DFT results

With r²SCAN, we obtain for Ca3PbSe4 (Pm-3m, cubic) a density of 4.92 g/cm³, an energy above competing phases of 12 meV/atom and a cohesive energy of 4.30 eV/atom. With r²SCAN, we obtain for Mg7ZrAu8 (Pm-3m) a net magnetic moment of 0.00 μB per atom. With optB88-vdW, we obtain for a nanosheet of molysite (ferric chloride) (R-3, rhombohedral) (2 layers) (remark: not the ground state) a calculated band gap of 0.33 eV. Calculations on nickeline (NiAs) (P63/mmc) with PBEsol yield a lowest optical phonon at the zone centre (negative if imaginary) of 115.1 cm⁻¹. With r²SCAN+rVV10, we obtain for Br2SiY2 (R-3m, rhombohedral) a formation energy of -1.60 eV per atom. With PBEsol, we obtain for Ag2CoTi (P4mm, tetragonal) a resistivity times mean free path, ρλ (mean over directions) of 12.12 10⁻¹⁶ Ω m², a resistivity times mean free path, ρλ (in the basal plane) of 13.72 10⁻¹⁶ Ω m², a resistivity times mean free path, ρλ (along c) of 9.819 10⁻¹⁶ Ω m², a Poisson's ratio (Hill average) of 0.372, a longitudinal speed of sound in a polycrystal of 4.567 km/s and a transverse speed of sound in a polycrystal of 2.059 km/s. With r²SCAN+U, we obtain for FO3V2 (Imma, orthorhombic) a largest atomic moment of 1.47 μB, a magnetisation of 0.56 T and a lead of parallel spins over the best other order of 11.6 meV per magnetic atom. Calculations on Pt5SiTl (P4/mmm, tetragonal) with r²SCAN yield a density of 17.63 g/cm³, an energy above competing phases of 15 meV/atom, a cohesive energy of 5.40 eV/atom and a states at Fermi level of 0.43 per eV per atom. With r²SCAN, we obtain for trigonal potassium hexafluorogermanate a field gradient Vzz at K of 0.37 10²¹ V/m², an asymmetry η of the gradient at K of 0.00, a quadrupole resonance frequency of ³⁹K of 0.27 MHz and a quadrupole coupling of ³⁹K of 0.53 MHz. Calculations on a sheet of TiSe2 with optB88-vdW yield a density of states within about 0.2 eV of the Fermi level of 0.300 states/eV per atom. Calculations on the (11-20) surface of CsNiCl3 (P63/mmc) (14.2 Å film) with PBEsol yield a largest spin moment on one atom of 1.439 μB. With r²SCAN, we obtain for BMnNTi (Cmcm, orthorhombic) a volume of 8.9 Å³ per atom.